Computed values

With DFT (r2SCAN), we obtain for hexagonal ScZr₅Ga₃ (P6₃/mcm, #193) a volume magnetization μ0M of 0.078 T and a degree of spin polarisation at the Fermi energy of 12 %.
Calculations on C13H18BrNO2 (P-1) with r²SCAN+rVV10 yield an occupation n_2p per C atom of 2.8, a band center ε_2p − E_VBM of occupied C states of -4.52 eV, an occupation n_1s per H atom of 0.7, a band center ε_1s − E_VBM of occupied H states of -5.21 eV, an occupation n_2p per O atom of 4.7 and a band center ε_2p − E_VBM of occupied O states of -2.29 eV.